Computed values

Ag2Al3 [Immm]
functional: DFT (r2SCAN)
cell volume (Z = 2): 163.5 Å³

Cs12S5F2 [C2/m, #12]
functional: DFT-PBE
cell volume (Z = 2): 1734 Å³

AuIn2SnBi [P3m1, #156]
functional: SCAN+rVV10
cell volume: 132.3 Å³
number of formula units Z: 1
volume per atom: 26.47 Å³

ZrPtGe [Pnma, #62]
functional: r²SCAN+D4
cell volume: 204.1 Å³
number of formula units Z: 4

PtO2 [R-3m, #166]
functional: optPBE-vdW
cell volume (hexagonal axes): 114.0 Å³
number of formula units Z: 3

Sc2Cu2GeSn [P3m1, #156]
functional: DFT (LDA)
cell volume: 99.94 Å³
number of formula units Z: 1
volume per atom: 16.66 Å³

Cs2TiO3 [Cmcm, #63]
functional: DFT-PBE
cell volume: 580.1 Å³
number of formula units Z: 4

Ba2ZnWO6 [Fm-3m, #225]
functional: PET-OMat-S (machine-learned potential)
cell volume (Z = 4): 562.6 Å³
volume per atom: 14.07 Å³

GaAl3 [Cmmm]
functional: DFT-PBEsol
cell volume: 131.3 Å³
number of formula units Z: 2
volume per atom: 16.41 Å³

CdTe
functional: RPBE
cell volume (8 atoms): 308.3 Å³

CsCl-type RuSi [Pm-3m]
functional: DFT-PBEsol
cell volume: 24.67 Å³
number of formula units Z: 1

Cs2Rh3Tl2Pb5 [P-62m]
functional: DFT (r2SCAN)
cell volume: 351.8 Å³
number of formula units Z: 1
volume per atom: 29.32 Å³